Simulation summary

CGe3Si2 (space group I-4m2), under 2.5 GPa by BEEF-vdW => average volume per atom 18.2 Å^3/atom
Si4TaTi2Zr (space group Pmmm) by PET-OMat-S (machine-learned potential) => softest optical mode frequency at q = 0 (negative if unstable) -77.41 cm-1
AgNbO3/BaZr0.5Ti0.5O3 on PbHf0.75Ge0.25O3(001) by a dielectric-dependent hybrid+SOC => valence-band offset (AgNbO3 minus BaZr0.5Ti0.5O3) 0.937 eV, calculated energy gap of AgNbO3 2.20 eV, calculated energy gap of BaZr0.5Ti0.5O3 4.10 eV
2H-LiNbS2 by r2SCAN shifted to the HSE06 gap => static refractive index n(0) 3.36, electronic contribution to the dielectric constant 11.3, index of refraction n for 589 nm light 4.50, birefringence in the long-wavelength limit 0.799, refractive-index anisotropy at 589 nm 1.960, direct absorption onset at α = 1 μm⁻¹ 1.95 eV
Cl9Cs3In2 (space group R-3c) by r2SCAN+rVV10 => shortest In–Cl bond length 2.44 Å, shortest Cs–Cl bond length 3.61 Å
manganese thiogallate (space group I-4), +3% (001) biaxial strain by SevenNet-0 (machine-learned potential) => softest optical mode frequency at q = 0 (negative if unstable) 93.08 cm-1
F6InMnV (space group C2) by r2SCAN+U => ω_max 561 cm-1, frequency of the uppermost LO branch as q → 0 561 cm-1, centroid of the phonon DOS 238 cm-1, Θ_D from the first moment of the phonon DOS 457 K, largest phonon band gap 35 cm-1, E_ZPE 44.3 meV per atom
P2Sr2Zn (space group Ibam), calculated at 300 K by r2SCAN+rVV10 => a-axis phonon thermal conductivity κ_ph 3.0 W/(m·K), b-axis lattice thermal conductivity 2.6 W/(m·K), lattice part of the thermal conductivity along c 3.1 W/(m·K)
Cl6LaRb3 (space group C2/m) by SevenNet-0 (machine-learned potential) (remark: without LO-TO splitting) => highest Γ-point phonon frequency 231 cm-1
PtSc3Si2Zn3(10-10) surface (space group P-62m), 5.6 Å thin film by hybrid DFT (HSE06) => density of electronic states g(E) within roughly 0.2 eV on either side of the Fermi level 0.219 states/eV per atom
Rh3V13 (space group Amm2) by DFT (r2SCAN) => E_f -0.26 eV per atom
As2Nb3Rh2 (space group C2/m) by r2SCAN+rVV10 => ρ 9.49 g cm⁻³, energy relative to competing phases 146 meV per atom, atomization energy per atom 6.00 eV per atom, Fermi-level density of states 0.66 per eV per atom
Ba2O6SrW (space group R-3), H_i, in the growth environment that most promotes this defect by r2SCAN with HSE06 band edges => E_form (E_F at midgap) 0.15 eV
CrHLaO5 (space group P21/c) by DFT (r2SCAN) => electron polaron coupling constant α 5.46, binding energy of the electron polaron 281 meV, hole–LO-phonon Fröhlich coupling α_h 6.99, average LO phonon energy 48 meV
CsBe2(BO3)F2 (space group R32), at 300 K by DFT (r2SCAN) => lattice contribution to the thermal conductivity along a within one grain of size 100 nm 4.0 W/(m·K), phonon thermal conductivity in the b direction inside one 100 nm grain 4.0 W/(m·K), κ_L along c in a single 100 nm grain 1.0 W/(m·K)
HfIr2Sc (space group I4/mmm) by LAK => density of electronic states g(E) within roughly 0.2 eV on either side of the Fermi level 0.358 states/eV per atom, mean Fermi speed 6.198 10⁵ m/s
MnVRh2 (space group P4/mmm), 3 + 3 superlattice by PBEsol+DMFT (remark: not the ground state) => largest local d moment surviving at long times in the paramagnet 3.417 μ_B, max. d-shell μ_inst 3.619 μ_B
Br6SnTl3 (space group R-3) by r2SCAN+rVV10 => bromine 4p occupation number per atom 5.3, occupied Br 4p band centre relative to the VBM -2.77 eV
Ca4ClILaRu2 (space group I4/mcm) by DFT-PBEsol => net magnetization 0.00 Bohr magnetons per atom
CaGa2LaZn2 (space group P-3m1) by DFT (r2SCAN) => absolute value of eQV_zz/h at the lanthanum nucleus 10.6 MHz, highest NQR transition frequency for La 2.27 MHz, principal component of the electric field gradient at the zinc site 8.10 ×10²¹ V/m², quadrupole asymmetry parameter for zinc 0.00, absolute value of eQV_zz/h at the zinc nucleus 23.9 MHz, highest NQR transition frequency for Zn 7.16 MHz
C22H18Cu4I4N4S2 (space group P-1) by r2SCAN+rVV10 => average volume per atom 12.8 Å^3/atom
BaP2Pd2 (space group P4/mmm) by DFT (r2SCAN) => Δa/a (%) per 1% ΔV/V 0.26, percentage change in lattice constant c for a volume change of 1% 0.49
KBaFeF6 (space group P312) by r2SCAN+U shifted to the HSE06 gap => n_⊥c (λ = 589 nm) 1.47, refractive index along the c axis at 589 nm 1.46
CTc2 (space group P63/mmc) by DFT (r2SCAN) => calculated band gap 0.00 eV